Pb2AsI in R-3m was studied in r2SCAN+rVV10+SOC, where its unit cell volume (hexagonal axes, 12 atoms) equals 388.9 Å³.
tetragonal ThScSi in P4/nmm, #129 was studied in r2SCAN, where its cell volume (Z = 2) equals 143.9 Å³ and its volume per atom equals 23.98 Å³.
monoclinic PbPaF7 in P2_1/m, #11 was studied in r2SCAN, where its volume of the unit cell equals 270.7 Å³ and its number of atoms in the cell equals 18.
ScTaFeCo in F-43m was studied in r2SCAN, where its volume of the unit cell equals 234.2 Å³ and its number of formula units Z equals 4.
Within HSE06+D3(BJ), ScTaS4 in P2/m is found to have a unit cell volume (6 atoms) of 119.2 Å³.
Within PBEsol, cubic Al2Ru in Fm-3m, #225 is found to have a conventional cell volume (Z = 4) of 197.2 Å³.
Within r2SCAN, tetragonal MgHf4Ru5 in P4/mmm, #123 is found to have a volume of the conventional unit cell (Z = 1) of 165.2 Å³ and a volume per atom of 16.52 Å³.
Within PBEsol, IrNi6Cu5 in Immm is found to have a unit-cell volume (Z = 2) of 265.7 Å³ and a volume per atom of 11.07 Å³.
Within PBEsol, tetragonal CaMgF4 in I4_1md, #109 is found to have a unit-cell volume of 318.5 Å³, a number of formula units Z of 4 and a volume per atom of 13.27 Å³.
rock-salt calcium monoselenide was studied in revTPSS, where its volume of the conventional unit cell (Z = 4) equals 209.7 Å³.
Within SevenNet-0 (machine-learned potential), V3CN2 in Ima2 is found to have a unit-cell volume of 226.9 Å³ and a number of atoms in the cell of 24.
SrPb3O4 in Pm was studied in rVV10, where its volume of the unit cell equals 149.5 Å³ and its number of formula units Z equals 1.